Computed values

Calculations on ZrGeSb in P4/nmm, #129 with r²SCAN yield a ZPE-induced relative change in equilibrium volume of 0.37 % of volume, an equilibrium volume at room temperature of 21.41 A^3/atom, a mass density at room temperature of 7.38 g/cm³, a static bulk modulus of 104 GPa, a bulk modulus of elasticity at 0 K of 103 GPa and a bulk modulus of elasticity at room temperature of 100 GPa.